## MgBaSb (space group #139)
PBEsol results
unit cell volume (12 atoms): 379.3 Å³
volume per atom: 31.61 Å³

## VTa3 (space group #63)
MACE-MPA-0 (machine-learned potential) results
unit cell volume: 273.6 Å³
number of formula units Z: 4

## Mo2MgN4 (space group #51)
r²SCAN results
unit cell volume (14 atoms): 154.6 Å³

## Ta2VB2 (space group #127)
LDA results
unit cell volume (10 atoms): 112.8 Å³
volume per atom: 11.28 Å³

## SnCoDy (space group #62)
PBE results
unit cell volume: 244.3 Å³
number of atoms in the cell: 12

## SrBr2F (space group #139)
r²SCAN+rVV10 results
unit cell volume: 473.4 Å³
number of atoms in the cell: 16
volume per atom: 29.59 Å³

## CuMn2NaAs2 (space group #109)
r²SCAN results
unit cell volume (24 atoms): 453.6 Å³

## IrRh4Sc (space group #65)
r²SCAN results
unit cell volume: 348.2 Å³
number of atoms in the cell: 24

## SnCo5Mn2B2 (space group #127)
r²SCAN results
unit cell volume (20 atoms): 218.4 Å³
volume per atom: 10.92 Å³

## manganese dioxide (MnO2) (space group #58)
r²SCAN results
unit cell volume: 54.97 Å³
number of formula units Z: 2

## Mn2La3Si2H5 (space group #139)
r²SCAN results
unit cell volume (24 atoms): 365.0 Å³

## SnPbLi4S4 (space group #156)
HSEsol results
unit cell volume: 191.9 Å³
number of formula units Z: 1